InRbS4Y2 (space group P-6m2, no. 187) was studied in HSE, where its theoretical energy band gap equals 2.36 eV. Mn2O14P4Si (space group C2/c, no. 15) was studied in r²SCAN+U, where its Mn-site Vzz equals -5.69 ×10²¹ V/m², its Mn-site field-gradient asymmetry parameter equals 0.08, its unsigned quadrupole coupling constant (QCC) of Mn equals 45.4 MHz, its highest Mn NQR frequency equals 13.6 MHz, its Si-site Vzz equals -1.12 ×10²¹ V/m² and its Si-site field-gradient asymmetry parameter equals 0.63. Within r²SCAN, ordered Sn0.5Si0.5F3 (space group C2/c, no. 15) is found to have a static dielectric constant of 19.0. Within r²SCAN, ZnV3O8 (space group P1) is found to have a theoretical energy band gap of 0.37 eV. Within AM05, Pt3Cu2 (space group R-3m) (at 16 GPa) is found to have a volume of 12.9 Å³ per atom. Hf2NbS8Sn (space group P2/m, no. 10) was studied in r²SCAN+D3(BJ), where its theoretical energy band gap equals 0.00 eV. TiCoAl (space group Pnma) was studied in r²SCAN, where its Bader volume averaged over Ti sites equals 10.5 Å³, its Bader volume averaged over Co sites equals 22.6 Å³ and its Bader volume averaged over Al sites equals 8.1 Å³. Within MACE-MPA-0 (machine-learned potential), LaMnO6Sb (space group P312, no. 149) (-3% biaxial strain in the (10-10) plane) is found to have a frequency of the lowest Γ-point optical mode (negative values denote imaginary frequencies) of 100.1 cm^-1. Within r²SCAN+rVV10, C2/c LuNbO4(010) on R-3m BaNiF6(10-10) is found to have a work of separation (WoS) of 0.572 J/m^2, a shortest distance across the interface of 2.35 angstrom and an interface dipole Δ of 0.527 eV. Within r²SCAN+rVV10, a SnS2/SnSb2Te4 heterobilayer (remark: unreliable, as it has next to no gap) is found to have an interlayer binding energy of 13.8 meV/Å^2 and an interlayer separation of 3.48 angstrom. An As atom occupying a Se lattice site in GePRb3Se7 (space group P-1, no. 2) (site 2i at 0.04 0.93 0.69) was studied in r²SCAN+rVV10 with HSE06 band edges, where its E_ZPL (electron capture, initial charge 0) equals 1.28 eV, its reorganization energy for electron capture by the q = 0 defect equals 0.37 eV, its mean phonon energy of the q → q − 1 electron-capture transition with q = 0 equals 27 meV, its Huang–Rhys factor S (lower bound, electron capture, q = 0) equals 13.9, its classical barrier height Eb for radiationless electron capture at defect charge 0 equals 0.55 eV and its peak emission energy Eem for electron capture at charge 0 (if radiative) equals 0.91 eV. Within r²SCAN, LaIn(PO4)2 (space group P-3) is found to have a formation energy relative to the convex hull of 57 meV atom⁻¹, a cohesive energy of the solid of 5.70 eV/atom and a ρ of 4.71 g/cc.